Calculated properties

* tetragonal Y-Au-Pd compound Y<sub>2</sub>AuPd<sub>3</sub> [P4mm]: HSE12 V/N 19.6 A^3/atom
* monoclinic La-Co-Au compound La<sub>6</sub>CoAu<sub>2</sub> [P2<sub>1</sub>/c]: r2SCAN principal component of the electric field gradient at the cobalt site 4.40 ×10²¹ V/m², asymmetry parameter of the electric field gradient at Co 0.99, magnitude of the Co quadrupole coupling constant 44.7 MHz, highest Co NQR frequency 8.56 MHz
* monoclinic IrAsS<sub>4</sub> [C2/m], holes: r2SCAN + SOC (remark: The undoped crystal's own electrons and holes change the coefficient by 10 μV/K or more up to 10¹⁹ per cm³ at 600 K and up to 10²⁰ at 900 K, and the second set's often at heavier doping and lower temperature too. Those values, of which some even have their sign reversed, hang on the gap, and on giving electrons and holes the same relaxation time. r2SCAN usually makes a gap too narrow. HSE06 gives these bands a gap of 0.91 eV) 900 K Seebeck coefficient when doped to 1e+18 carriers per cubic centimeter -97 μV K⁻¹, 900 K Seebeck coefficient when doped to 1e+19 carriers per cubic centimeter -21 μV K⁻¹, 900 K Seebeck coefficient when doped to 1e+20 carriers per cubic centimeter 326 μV K⁻¹, 900 K Seebeck coefficient when doped to 1e+21 carriers per cubic centimeter 197 μV K⁻¹
* Ba2ZnO3 [C2/c]: r2SCAN stiffness coefficient c<sub>11</sub> 108 GPa, stiffness coefficient c<sub>12</sub> 49.7 GPa, stiffness coefficient c<sub>13</sub> 60.8 GPa, stiffness coefficient c<sub>22</sub> 149 GPa, stiffness coefficient c<sub>23</sub> 64.5 GPa, stiffness coefficient c<sub>33</sub> 162 GPa
* cubic Y<sub>2</sub>O<sub>3</sub>, Be replacing Y, 8a position (0, 0, 0), optimal growth conditions for forming this defect: r2SCAN with HSE06 band edges defect formation energy with E<sub>F</sub> halfway between the VBM and CBM 2.36 eV
* velikite (Cu<sub>2</sub>HgSnS<sub>4</sub>), Li replacing Hg, Δμ at the growth limit of lowest defect ΔH<sub>f</sub>: r2SCAN with HSE06 band edges E<sub>f</sub>(q = 0, E<sub>F</sub> = E<sub>VBM</sub>) 0.60 eV, E<sub>f</sub>(q = -1, E<sub>F</sub> = E<sub>VBM</sub>) 0.64 eV
* rhombohedral Ba-Ca-Ag-In compound BaCaAg<sub>4</sub>In<sub>2</sub> [R-3m]: r2SCAN CIE 1976 lightness 82, CIE 1976 a* coordinate 5, b* 11, CIELAB chroma 12
* rhombohedral cobalt chloride CoCl<sub>3</sub> [R-3]: r2SCAN+rVV10 elastic constant C<sub>33</sub> 33.28 GPa, elastic constant C<sub>44</sub> 6.86 GPa, Hill-averaged Poisson ratio 0.256
* monoclinic Hg<sub>2</sub>AsF<sub>6</sub> [C2/m]: r2SCAN+rVV10 R(450 nm) 36 %, R(550 nm) 37 %, R(633 nm) 37 %, R(650 nm) 37 %
* tetragonal gadolinium copper oxide Gd<sub>2</sub>CuO<sub>4</sub>(103) surface [I4/mmm]: r2SCAN specific surface energy 1.11 J m-2
* trigonal thallium gallium chromium oxide TlGaCr<sub>2</sub>O<sub>8</sub> [P-3m1]: HSE06 calculated electronic band gap 3.89 eV
* P3<sub>1</sub>21 BaZnO<sub>2</sub>(01-12) covered by R-3m PtCoO<sub>2</sub>(01-12): r2SCAN+rVV10 (remark: this method failed a lab check: work of separation) interfacial work of separation 1.37 J m-2
* orthorhombic Pu-Fe-Al compound PuFeAl<sub>2</sub> [Cmcm]: r2SCAN E<sub>form</sub> -0.33 eV/atom
* TiV2Co [Immm]: r2SCAN resistivity–mean free path product along the worst axis 11.6 ×10⁻¹⁶ Ω m², transport spin polarization -10 %
* rhombohedral vanadium molybdenum oxide V<sub>2</sub>Mo<sub>2</sub>O<sub>11</sub> [R-3m]: r2SCAN density 3.71 g/cm^3, E<sub>hull</sub> (compound itself excluded from the hull) 106 meV per atom, cohesive energy 5.61 eV/atom
* P4<sub>2</sub>/nmc ZrO<sub>2</sub>(001) covered by P-43m Cu<sub>3</sub>TaS<sub>4</sub>(100): r2SCAN+rVV10 minimum distance across the interface d<sub>min</sub> 1.88 Å
* monoclinic LiFe<sub>2</sub>OF<sub>5</sub> [Pc]: r2SCAN+U shifted to the HSE06 gap refractive index (589 nm, 15° from c) 1.66, index of refraction for b-polarized light (589 nm) 1.75, refractive index at 589 nm in a direction 42° from the a axis 1.81
* tetragonal Ti-Re compound Ti<sub>5</sub>Re<sub>3</sub> [P4/mmm]: PBEsol V/N 15.3 A^3/atom
* double perovskite Sr<sub>2</sub>YOsO<sub>6</sub>(10-1) surface, top layer O, then O and O, from the bulk band edges: HSE06 surface ionization potential (IP) 5.32 eV
* I4/mmm MoSi<sub>2</sub>(001) covered by P6<sub>3</sub>/mmc Sm(0001): r2SCAN+rVV10 interfacial work of separation 3.70 J m-2, minimum distance across the interface d<sub>min</sub> 2.85 Å, contact potential difference V<sub>CPD</sub> -1.27 eV
* triclinic Ag<sub>2</sub>AlGaSSe<sub>3</sub> [P1]: BEEF-vdW (remark: doubtful: it includes the strain energy of another functional's geometry) ΔH<sub>mix</sub> relative to Ag<sub>2</sub>Al<sub>2</sub>SSe<sub>3</sub> (C2) and Ag<sub>2</sub>Ga<sub>2</sub>SSe<sub>3</sub> (C2) 1.614 meV per atom
* monoclinic calcium gallium phosphide Ca<sub>3</sub>Ga<sub>2</sub>P<sub>4</sub> [C2/c], holes: r2SCAN + SOC peak relaxation-time-normalized power factor at 300 K 2.6 ×10¹⁰ W/(m K² s), peak relaxation-time-normalized power factor at 600 K 7.2 ×10¹⁰ W/(m K² s), peak relaxation-time-normalized power factor at 900 K 14 ×10¹⁰ W/(m K² s)
* β-Ga2O3 [C2/m], In on Ga's site next to S on O's site: HSE06 (remark: shallow levels aren't counted) lowest charge at which the defect is stable 0 e
* rhombohedral rubidium sodium bismuth oxide RbNa<sub>6</sub>BiO<sub>6</sub> [R-3m]: r2SCAN principal component of the electric field gradient at the oxygen site 10.2 ×10²¹ V/m², asymmetry parameter of the electric field gradient at O 0.14, magnitude of the O quadrupole coupling constant 6.30 MHz, highest O NQR frequency 1.88 MHz